First-principles data

formula, symmetry, theory, remark, ΔH_f [eV/atom]
YBiC3N6, Cm, vdW-DF-C09, -, -0.5
H1 Mg3 Rh4 Tl2, I4/mmm, PBEsol, -, -0.2
K6 Mg1 S4, P6_3mc, r²SCAN+rVV10, -, -1.4
Pd1 Pt5 V4, P4/mmm, MS1, doubtful: it includes the strain energy of another functional's geometry, -0.6